DFT results

| crystal | symmetry | theory | result |
|---|---|---|---|
| La3AgZn | Cmcm | r2SCAN | energy above hull 19 meV/atom; cohesive energy 3.46 eV/atom; states at Fermi level 0.93 per eV per atom; unenhanced Sommerfeld coefficient 10.90 mJ/(mol K²); density 6.65 g/cm³ |
| MgPd15In4 | P4/mmm | r2SCAN | energy above hull 28 meV/atom; cohesive energy 4.11 eV/atom; states at Fermi level 0.77 per eV per atom; unenhanced Sommerfeld coefficient 36.4 mJ/(mol K²); density 10.91 g/cm³ |
| Y6MgIn | Pm-3 | r2SCAN | energy above hull 102 meV/atom; cohesive energy 3.72 eV/atom; states at Fermi level 0.78 per eV per atom; unenhanced Sommerfeld coefficient 14.72 mJ/(mol K²); density 4.68 g/cm³ |
| CaMgIn | I4/mmm | r2SCAN | energy above hull 51 meV/atom; cohesive energy 2.43 eV/atom; states at Fermi level 0.56 per eV per atom; unenhanced Sommerfeld coefficient 3.96 mJ/(mol K²); density 3.51 g/cm³ |
| Cr4ZnC2As | P-6m2 | r2SCAN | energy above hull 102 meV/atom; cohesive energy 4.21 eV/atom; states at Fermi level 0.35 per eV per atom; unenhanced Sommerfeld coefficient 6.48 mJ/(mol K²); density 6.42 g/cm³ |
| Pd3VTe4 | P-43m | r2SCAN+rVV10 | energy above hull 137 meV/atom; cohesive energy 3.85 eV/atom; states at Fermi level 0.69 per eV per atom; unenhanced Sommerfeld coefficient 13.12 mJ/(mol K²); density 6.91 g/cm³; formation energy with spin-orbit coupling -0.301 eV/atom |
| La2IrGe3 | Fmmm | r2SCAN | energy above hull 0.0 meV/atom; cohesive energy 5.37 eV/atom; states at Fermi level 0.32 per eV per atom; unenhanced Sommerfeld coefficient 4.50 mJ/(mol K²); density 8.27 g/cm³; formation energy with spin-orbit coupling -0.932 eV/atom |
| Y6AuSe3S2 | C2/m | r2SCAN | energy above hull 0.0 meV/atom; cohesive energy 5.41 eV/atom; states at Fermi level 0.35 per eV per atom; unenhanced Sommerfeld coefficient 9.8 mJ/(mol K²); density 6.07 g/cm³; formation energy with spin-orbit coupling -1.956 eV/atom |
| SrCaIrGa | R3m | r2SCAN+rVV10 | energy above hull 43 meV/atom; cohesive energy 4.17 eV/atom; states at Fermi level 0.64 per eV per atom; unenhanced Sommerfeld coefficient 6.04 mJ/(mol K²); density 5.36 g/cm³; formation energy with spin-orbit coupling -0.462 eV/atom |
| Y4Pd15Bi | P4/mmm | r2SCAN | energy above hull 0.0 meV/atom; cohesive energy 4.77 eV/atom; states at Fermi level 0.24 per eV per atom; unenhanced Sommerfeld coefficient 11.2 mJ/(mol K²); density 10.45 g/cm³; formation energy with spin-orbit coupling -0.741 eV/atom |
| Ru2FeGa | P4/mmm | r2SCAN | energy above hull 32 meV/atom; cohesive energy 5.22 eV/atom; states at Fermi level 0.77 per eV per atom; unenhanced Sommerfeld coefficient 7.28 mJ/(mol K²); density 10.34 g/cm³ |
| Ca2IrPt3Al4 | P-4m2 | r2SCAN | energy above hull 10 meV/atom; cohesive energy 5.33 eV/atom; states at Fermi level 0.35 per eV per atom; unenhanced Sommerfeld coefficient 8.2 mJ/(mol K²); density 8.71 g/cm³; formation energy with spin-orbit coupling -1.042 eV/atom |
| La6Mg5Al | Cmmm | r2SCAN | energy above hull 10 meV/atom; cohesive energy 3.15 eV/atom; states at Fermi level 0.98 per eV per atom; unenhanced Sommerfeld coefficient 27.6 mJ/(mol K²); density 4.42 g/cm³ |
| Pr2Rh3Si | R-3m | r2SCAN | energy above hull 58 meV/atom; states at Fermi level 0.50 per eV per atom; unenhanced Sommerfeld coefficient 7.08 mJ/(mol K²); density 9.33 g/cm³ |
| Tb3Rh4Ge13 | Pm-3n | r2SCAN | energy above hull 75 meV/atom; states at Fermi level 0.27 per eV per atom; unenhanced Sommerfeld coefficient 12.8 mJ/(mol K²); density 8.44 g/cm³ |
| Mn2ScZrS6 | R3 | r2SCAN | energy above hull 90 meV/atom; cohesive energy 4.86 eV/atom; states at Fermi level 0.22 per eV per atom; unenhanced Sommerfeld coefficient 5.3 mJ/(mol K²); density 3.61 g/cm³ |
| CaGaAl | P63mc | r2SCAN | energy above hull 3 meV/atom; cohesive energy 3.32 eV/atom; states at Fermi level 0.11 per eV per atom; unenhanced Sommerfeld coefficient 0.75 mJ/(mol K²); density 3.50 g/cm³ |
| La2Au2In | P4/mbm | r2SCAN | energy above hull 0.0 meV/atom; cohesive energy 4.32 eV/atom; states at Fermi level 0.68 per eV per atom; unenhanced Sommerfeld coefficient 8.05 mJ/(mol K²); density 9.77 g/cm³; formation energy with spin-orbit coupling -0.919 eV/atom |
| Ti3CP | Cmcm | r2SCAN | energy above hull 0.0 meV/atom; cohesive energy 6.16 eV/atom; states at Fermi level 0.45 per eV per atom; unenhanced Sommerfeld coefficient 5.35 mJ/(mol K²); density 4.75 g/cm³ |
| FeAlSi | I4mm | r2SCAN | energy above hull 39 meV/atom; cohesive energy 4.54 eV/atom; states at Fermi level 0.18 per eV per atom; unenhanced Sommerfeld coefficient 1.29 mJ/(mol K²); density 5.08 g/cm³ |
| BiPtGaO6 | P-31c | r2SCAN | energy above hull 87 meV/atom; cohesive energy 4.21 eV/atom; states at Fermi level 0.14 per eV per atom; unenhanced Sommerfeld coefficient 2.88 mJ/(mol K²); density 9.14 g/cm³; formation energy with spin-orbit coupling -1.079 eV/atom |
| Y8SiSe4S3 | R-3m | r2SCAN | energy above hull 3 meV/atom; cohesive energy 5.56 eV/atom; states at Fermi level 0.39 per eV per atom; unenhanced Sommerfeld coefficient 14.9 mJ/(mol K²); density 5.18 g/cm³ |
| TaNi9Ga2 | P4/mmm | r2SCAN | energy above hull 0.0 meV/atom; cohesive energy 4.95 eV/atom; states at Fermi level 0.48 per eV per atom; unenhanced Sommerfeld coefficient 13.7 mJ/(mol K²); density 10.34 g/cm³; formation energy with spin-orbit coupling -0.325 eV/atom |
| CaMg4In5 | P4/mmm | r2SCAN | energy above hull 59 meV/atom; cohesive energy 2.30 eV/atom; states at Fermi level 0.35 per eV per atom; unenhanced Sommerfeld coefficient 8.3 mJ/(mol K²); density 4.94 g/cm³ |